1. Mo4N3 (space group I4/mmm): PET-OMat-S (machine-learned potential) unit-cell volume 154.4 Å³, number of formula units Z 2
2. TlSn2MoF8 (space group #2): r²SCAN+U conventional cell volume (12 atoms) 204.5 Å³, volume per atom 17.04 Å³
3. Ca4Mg4Si3Ge (space group #107): SevenNet-0 (machine-learned potential) unit-cell volume 563.3 Å³, number of atoms in the cell 24
4. Ga3(NH3)2Cl7 (space group P1): r²SCAN+D4 volume of the unit cell (18 atoms) 340.2 Å³
5. Cs2KInSb2 (space group #72): PBE unit cell volume (24 atoms) 1080 Å³, volume per atom 45.02 Å³
6. WMoN (space group #109): PBEsol unit cell volume 141.9 Å³, number of formula units Z 4, volume per atom 11.82 Å³
7. Ag4InGe (space group #187): PET-MAD-S 1.6 (machine-learned potential) unit cell volume (6 atoms) 111.4 Å³
8. KCdSb (space group P4/nmm): MACE-MPA-0 (machine-learned potential) volume of the unit cell 199.2 Å³, number of atoms in the cell 6, volume per atom 33.19 Å³
9. AcSCl (space group #216): r2SCAN cell volume V (Z = 4) 351.8 Å³
10. Na2LiTl3Cu2In2S10 (space group #5): r2SCAN unit cell volume (Z = 2) 969.2 Å³, volume per atom 24.23 Å³
11. TiMoN2 (space group P-3m1): TPSS unit cell volume (Z = 1) 39.50 Å³, volume per atom 9.874 Å³
12. AuMnSb (space group P4/nmm): PBEsol volume of the conventional unit cell 112.3 Å³, number of formula units Z 2
13. ZnCl2 (space group #166): PET-MAD-S 1.6+D3(BJ) (machine-learned potential) unit cell volume (hexagonal axes) 189.5 Å³, number of atoms in the cell 9, volume per atom 21.05 Å³
14. In6GaN7 (space group #146): PET-OMat-S (machine-learned potential) conventional cell volume (hexagonal axes) 647.1 Å³, number of atoms in the cell 42
15. C12H4N2Se2 (space group #2): r²SCAN+D3(BJ) unit cell volume 510.3 Å³, number of atoms in the cell 40, volume per atom 12.76 Å³
16. KAlSe2 (space group #122): r2SCAN cell volume (Z = 4) 459.0 Å³